Q: What does r2SCAN+rVV10 give for Ba4AuBi2As2 (space group C2/m)?
A: The Ba 5p orbital occupancy per atom is 6.0, the occupied Ba 5p band centre relative to EF is -14.27 eV, the Au 5d orbital occupancy per atom is 9.7, the occupied Au 5d band centre relative to EF is -5.15 eV, the Bi 6s orbital occupancy per atom is 1.9 and the occupied Bi 6s band centre relative to EF is -10.68 eV.

Q: What does r2SCAN+rVV10 give for a-Se-As-Ge (30 at.% As and 29 at.% Ge, balance Se) (remark: a learned potential made the glass)?
A: The isochoric specific heat capacity from harmonic phonons at 500 K is 0.322 kJ/(kg K) and the isochoric specific heat capacity from harmonic phonons at 600 K is 0.324 kJ/(kg K).

Task: estimate the LDA result for B2PN (space group R3m) (remark: without LO-TO splitting).
Answer: highest-frequency Γ mode without LO–TO splitting 1008 cm^-1

Q: What does r²SCAN give for Co4RhNiAl6 (space group Imm2) (+1% uniaxial strain along [001])?
A: The magnetization M is 0.19 μB per atom.

Q: What does r2SCAN+rVV10 give for a ZrSiS(001)/Sc2Si2O7(110) junction?
A: The shortest interfacial contact distance is 2.90 Å and the interface dipole Δ is -0.10 eV.

Q: What does r2SCAN+U shifted to the HSE06 gap give for tavorite LiMn(PO4)(OH)?
A: The n(589 nm) at 31° from the b axis is 1.72, the index of refraction at 589 nm for light polarized 6° from the c-axis is 1.87 and the n (λ = 589 nm, E at 52° to a) is 1.98.

Q: What does r2SCAN+rVV10 give for La3AlVSe7 (space group P6_3)?
A: The first-neighbor distance r(Al–Se) is 2.35 Å, the first-neighbor distance r(V–Se) is 2.67 Å and the first-neighbor distance r(La–Se) is 3.00 Å.

Task: estimate the r2SCAN+U result for Rb3CeY2O6 (space group C2/m).
Answer: me* (DOS) 0.85 m_0, effective DOS Nc (T = 300 K) 2e+19 cm⁻³, gap to the next-higher conduction band in the same spin channel 0.81 eV, energy separation to the opposite-spin conduction band minimum 0.06 eV, mdh* 23 m_0 and VB effective density of states at 300 K 2.8e+21 cm⁻³

Q: What does HSE give for PaO2Cl (space group Cmcm)?
A: The calculated monolayer band gap is 4.48 eV.

Task: estimate the r2SCAN+U result for MnSc2CrO6 (space group P2_1/c).
Answer: conduction-band effective mass along a 1.9 m_0, me* along b 3.7 m_0 and effective electron mass along c* 45 m_0

Q: What does r²SCAN give for pseudobrookite Sc2TiO5?
A: The density is 3.62 g/cm³ and the cohesive energy (E_coh) is 7.02 eV per atom.

Task: estimate the r²SCAN result for Sr2Pt3CuSb4 (space group P-4m2).
Answer: main component Vzz of the EFG tensor at Sr 1.44 ×10²¹ V/m², (Vxx − Vyy)/Vzz at the Sr site 0.89, size of the Sr NMR quadrupolar coupling CQ 10.6 MHz, highest ν_NQR(Sr) 1.65 MHz, main component Vzz of the EFG tensor at Cu -0.93 ×10²¹ V/m² and (Vxx − Vyy)/Vzz at the Cu site 0.00

Q: What does r²SCAN give for Pd7AuGe2 (space group I4/mmm)?
A: The stiffness matrix element C11 is 210 GPa, the stiffness matrix element C12 is 141 GPa, the stiffness matrix element C13 is 136 GPa, the stiffness matrix element C33 is 211 GPa, the stiffness matrix element C44 is 52.0 GPa and the stiffness matrix element C66 is 67.7 GPa.

Q: What does r²SCAN give for Mg2IrGa3 (space group R-3m)?
A: The Ir 5d orbital occupancy per atom is 8.3, the occupied Ir 5d band centre relative to EF is -3.29 eV, the Ga 4s orbital occupancy per atom is 1.1, the occupied Ga 4s band centre relative to EF is -7.52 eV, the Ga 4p orbital occupancy per atom is 2.7 and the occupied Ga 4p band centre relative to EF is -4.32 eV.

Q: What does r²SCAN give for Zr3NiPt2ZnGa2 (space group Amm2)?
A: The total DOS at the Fermi energy calculated with SOC is 0.35 per eV per atom.

Task: estimate the r²SCAN result for Ti2MnFe3 (space group R-3m).
Answer: lightness in the CIE L*a*b* color space 83, a* (CIELAB colour) -1, b* value 9 and chroma (C*ab) 9

Q: What does r2SCAN+rVV10 with HSE06 band edges give for a Ga-on-Ag antisite defect (Ga_Ag) in Ag2GaAlSe4 (space group I-4) (site 2a at 0 0 0) (remark: further charges may be stable)?
A: The E_ZPL (hole capture, initial charge +1) is 1.01 eV, the reorganization energy for hole capture by the q = +1 defect is 0.49 eV, the average phonon energy for hole capture in charge state +1 is 20 meV, the lower bound on the Huang–Rhys factor S for hole capture in charge state +1 is 24.4, the classical barrier ΔEb for non-radiative hole capture in the +1 charge state is 0.14 eV and the emission maximum assuming radiative hole capture by a center of charge +1 is 0.52 eV.

Task: estimate the r²SCAN result for Ti8Co3Ag (space group P4/mmm).
Answer: d ln M/d ln V 2.23 and hydrostatic bulk modulus 133 GPa

Task: estimate the r²SCAN result for VFe3 (space group Fm-3m).
Answer: Fe–Fe nearest-neighbor distance 2.50 Å and first-neighbor distance r(V–Fe) 2.50 Å

Task: estimate the r²SCAN result for Nd3WO6(BO3) (space group P6_3) (remark: without LO-TO splitting).
Answer: highest-frequency Γ mode without LO–TO splitting 1314 cm^-1

Task: estimate the r²SCAN result for Fe3N3H2 (space group P1).
Answer: density 4.40 g/cm³, decomposition energy (negative if stable) 118 meV per atom and cohesive energy (E_coh) 4.21 eV per atom

Task: estimate the HSE result for Sr2MnHfO6 (space group Fm-3m).
Answer: calculated E_gap 3.46 eV

Q: What does HSE give for BeMnAl2O6 (space group P2_1/c)?
A: The magnetization M is 0.00 μB per atom.

Q: What does r2SCAN+rVV10 give for PtSSe (space group P3m1) (+3% biaxial strain in the (0001) plane)?
A: The average DOS within approximately ±0.4 eV of the Fermi level is 0.185 states/eV per atom, the strain-induced change in total energy is 20.43 meV per atom and the mean in-plane normal stress in the tension-positive convention is 5.461 GPa.

Task: estimate the r2SCAN+rVV10 result for BiAsSe3 (space group P2_1/m).
Answer: me* (DOS) 0.45 m_0, effective DOS Nc (T = 300 K) 7.5e+18 cm⁻³, energy separation to the next conduction band 0.13 eV, hole mass 0.66 m_0, mdh* 1.3 m_0 and VB effective density of states at 300 K 3.6e+19 cm⁻³

Task: estimate the r2SCAN+rVV10 result for GeSc2Te4 (space group R-3m) (+1% biaxial strain in the (0001) plane).
Answer: calculated lowest direct bandgap 1.153 eV

Q: What does r2SCAN+rVV10 and r2SCAN give for Ag3NbS4 (space group P-43m)?
A: The αe is 0.322, the conduction-band polaron binding energy is 13 meV, the electron polaron effective mass is 1.5 m_0, the Fröhlich polaron coupling constant for holes is 0.251, the h⁺ polaron binding energy is 10 meV and the polaron-renormalized hole effective mass is 0.84 m_0.

Task: estimate the r²SCAN result for ZrTi2Nb (space group P-3m1).
Answer: V/N 19.1 Å^3/atom

Task: estimate the r²SCAN result for Ni19Ge12 (space group C2) (at 300 K) (remark: metallic, and in good metals electrons carry most of the heat; the lattice part leaves out scattering by electrons, so may be too high).
Answer: lattice thermal conductivity along the a axis 1.4 W/mK, κL,b 1.4 W/mK and lattice thermal conductivity κl in the c direction 1.2 W/mK

Task: estimate the HISS result for a two-dimensional (2D) nanosheet of Cu2TeBr6 (space group R-3) (1 layer).
Answer: calculated lowest direct bandgap 3.052 eV and hole eff. mass (directional harmonic avg.) 4.307 m_0

Task: estimate the r2SCAN+rVV10 result for Ca4Bi2O (space group P21/m).
Answer: bulk modulus 34 GPa

Q: What does r²SCAN give for SrZn2 (space group I4_1/amd)?
A: The modulus of elasticity in shear is 8.6 GPa, the Young's modulus of elasticity is 24.1 GPa, the ν is 0.40, the density is 4.77 g/cm³, the hydrostatic bulk modulus is 39.2 GPa and the universal anisotropic index is 5.2.